At the r2SCAN+rVV10 level, Gd2I5 (gadolinium iodide) [P21/m] shows a minimum gadolinium–iodine bond distance d_min of 3.07 Å.
At the r2SCAN level, Nb3PdAu [I4mm] shows a minimum niobium–palladium bond distance d_min of 2.76 Å, a minimum niobium–gold bond distance d_min of 2.83 Å and a closest Nb–Nb contact distance of 2.83 Å.